amorphous Si42.86N57.14 (at.%), substitutional sulfur on the nitrogen site (S_N), average over sites, Fermi level at the valence band maximum, referenced to orthorhombic S8 and the N2 molecule
functional: r²SCAN
remark: the same calculation in HSE06 failed its lab check in oxides; a learned potential made the glass; a lower structure may be missing
formation energy in charge state +2: 2.03 eV
formation energy in charge state +1: 1.69 eV
formation energy in charge state 0: 3.54 eV
formation energy in charge state -1: 5.87 eV